{"formula": "LaAuIn", "sg": "No. 189", "xc": "PBEsol with spin–orbit coupling", "ρ (I ∥ a) at room temperature [μΩ-cm]": 73, "resistivity parallel to c at room temperature [μΩ-cm]": 30}